compound, space group, method, remark, result
Lu-Ni-Al compound LuNi2Al3, P6/mmm, r²SCAN, -, unit cell volume (18 atoms) 274.1 Å³
HfPtSi, P21/m, PET-OMat-S (machine-learned potential), -, volume of the unit cell 292.6 Å³; number of formula units Z 6; volume per atom 16.26 Å³
tin oxide (SnO2), P3221, PET-OMAD-S+D3(BJ) (machine-learned potential), -, conventional cell volume (9 atoms) 134.9 Å³; volume per atom 14.99 Å³
yttrium indium gallium phosphide (Y2InGa2P5), I4mm, r²SCAN, -, volume of the conventional unit cell 407.4 Å³; number of atoms in the cell 20
L12 Al3Li, -, r²SCAN, -, cell volume V 64.04 Å³; number of atoms in the cell 4; volume per atom 16.01 Å³
cubic perovskite BaNbO3, Pm-3m, r²SCAN, -, unit cell volume 68.90 Å³; number of atoms in the cell 5
Y2SeS2, C2/c, GGA-PBEsol, -, volume of the unit cell (20 atoms) 525.2 Å³
rock-salt TiN, Fm-3m, vdW-DF-C09, -, unit cell volume (8 atoms) 75.26 Å³
half-Heusler SnAuSc, -, GGA-PBEsol, -, unit cell volume 264.7 Å³; number of formula units Z 4
beta-V2N, P-31m, GGA-PBE, -, volume of the unit cell 94.99 Å³; number of formula units Z 3
C14H19NO, C2, r²SCAN+rVV10, -, unit-cell volume 1182 Å³; number of formula units Z 4
manganese iron silicide (Mn2FeSi), Fm-3m, LDA, not the ground state, unit cell volume 165.4 Å³; number of formula units Z 4
Li2TiS2, P-3m1, r²SCAN, -, cell volume V (5 atoms) 78.40 Å³; volume per atom 15.68 Å³
zirconium platinum antimonide (Zr3Pt4Sb4), I-42m, PET-OMAD-S (machine-learned potential), -, unit cell volume (Z = 2) 501.3 Å³; volume per atom 22.79 Å³
rubidium lutetium oxide (RbLuO2), R-3m, optB88-vdW, -, "volume of the unit cell (hexagonal axes, Z = 3) 196.2 Å³"
potassium titanium ruthenium carbide (K2TiRuC6), Fm-3m, r²SCAN+D3(BJ)-ATM, -, volume of the conventional unit cell 550.0 Å³; number of atoms in the cell 40